According to DFT (LDA), ErV2CoH6 [Amm2] (remark: not the ground state) has a net moment per formula unit of 2.36 μB.
At the DFT-HSE06 level, trigonal BaF<sub>6</sub>Hf [P-31c, #163] shows a net magnetic moment per formula unit of 0.00 μB.
At the r²SCAN+rVV10 level, rhombohedral Mn<sub>4</sub>SnTe<sub>8</sub> [R-3m, #166] shows a magnetic moment of 14.07 μB/formula unit.
At the DFT-PBE level, ReMo₂TaS₈ [P3m1, No. 156] shows a magnetic moment per formula unit of 0.25 μB.
According to DFT-r2SCAN, hexagonal CuPrSi [P6<sub>3</sub>/mmc, #194] (remark: 4f moments left out) has a net magnetic moment per formula unit of 0.00 μB.
According to SOGGA, trigonal NbReSSe<sub>3</sub> [P3m1, #156] has a total spin moment of 0.13 μB/formula unit.
At the r²SCAN+rVV10 level, Tl2Nb4O11 [C2/c] shows a magnetic moment of 0.00 μB per formula unit.
At the DFT-r2SCAN level, NdNbO4 [I41/a] (remark: another spin order may be lower) shows a total magnetic moment of 3.0 μB per formula unit.